DFT results

formula; symmetry; theory; stabilisation energy of spiral magnetic order with respect to the lowest-energy collinear order [meV per magnetic atom]; magnitude of the spin-spiral wave vector q [° per nm]; spin-spiral wavelength λ [Å]; deviation from collinearity of the nearest mutually rotated spins in the spin spiral [deg]
Zn2CoMnO4; Pm; r²SCAN+U+rVV10; 7.7; 335; 11; 70